Calculated properties

DFT (r2SCAN) predicts that NbWMo4 (space group Cmmm) has a unit cell volume (Z = 2) of 192.2 Å³.
DFT (PBE) gives tetragonal NiFeTmSi3 (space group I4/mmm) a unit cell volume (Z = 4) of 358.6 Å³ and a volume per atom of 14.94 Å³.